First-principles data

SrMgNiH4 in P213, hydrogen vacancy defect (VH), site 4a at 0.93 0.93 0.93; r2SCAN with HSE06 band edges (remark: further charges may be stable); zero-phonon line energy E_ZPL for capture of an electron by the defect with charge +1 1.55 eV; E_rel (e⁻ capture at q = +1) 0.40 eV; ⟨ħω⟩ (e⁻ capture, initial q = +1) 41 meV; S (Huang–Rhys, lower bound) for e⁻ capture at q = +1 9.8; classical nonradiative multiphonon (NMP) barrier for electron capture in charge state +1 0.81 eV; Eem (radiative e⁻ capture, initial charge +1) 1.14 eV
C6H7IO3 in P21; r2SCAN+rVV10; elastic modulus c44 3.8 GPa; elastic modulus c55 5.7 GPa; elastic modulus c66 7.1 GPa; elastic modulus c15 4.2 GPa; elastic modulus c25 0.9 GPa; elastic modulus c35 -7.1 GPa
SrMnN2 in P21; r2SCAN (remark: the magnetic order is undecided); magnetic moment 0.0 Bohr magnetons per atom
Y5ScN6 in C2/m, samarium dopant on an yttrium site (SmY), site 2a at 0 0 0, in the growth that favours it most; r2SCAN with HSE06 band edges; formation energy ΔEf with the Fermi level at the center of the bandgap 0.24 eV
ZnNiFe4O8 in R3m; r2SCAN+U; formation energy per atom -1.6 eV/atom
Li2HgCl4 in P-42m; HSE06; theoretical bandgap energy 4.1 eV
SrCr(PO4)2 in C2/m; r2SCAN+U; elastic modulus c44 56.1 GPa; elastic modulus c55 50.6 GPa; elastic modulus c66 53.7 GPa; elastic modulus c15 -21.2 GPa; elastic modulus c25 -21.1 GPa; elastic modulus c35 -13.3 GPa
Ba2GaSbN in P21/m; r2SCAN+rVV10; imaginary part of the interband dielectric function at 0.5 eV 6.6; imaginary part of the interband dielectric function at 0.75 eV 4.7; imaginary part of the interband dielectric function at 1 eV 5.4; imaginary part of the interband dielectric function at 1.25 eV 6.1; imaginary part of the interband dielectric function at 1.5 eV 4.5; imaginary part of the interband dielectric function at 2 eV 6.4